{"compound": "LiAgVO4", "space_group": "Imma, orthorhombic", "method": "r2SCAN+U", "volume of the unit cell [Å³]": 322.3, "number of atoms in the cell": 28}
{"compound": "CsBi2CuS4", "space_group": "Cmc21, orthorhombic", "method": "r2SCAN+rVV10", "volume of the unit cell [Å³]": 827.5, "number of formula units Z": 4, "volume per atom [Å³]": 25.86}